compound, symmetry, functional, result
ThBaNa2F8, "C2, monoclinic", r2SCAN, hole mass along the b-axis 10 m₀; m* of holes at 18° from the c-axis 13 m₀; valence-band hole effective mass at an angle of 18° to the reciprocal axis a* 29 m₀
AgLiCsCl3, "Cmcm, orthorhombic", r2SCAN+rVV10, "m*h,a 0.75 m₀; c-axis hole effective mass 1.4 m₀"
SrMn2(PO4)2, R-3, r2SCAN+U, mh (∥ ab) 6.8 m₀
GdFrO2, "P63/mmc, hexagonal", r2SCAN, mh (∥ ab) 5.1 m₀; c-axis hole effective mass 1.3 m₀